Computed values

Ti₃BO (R3̄m) | r²SCAN | ΔE_f -1.5 eV atom⁻¹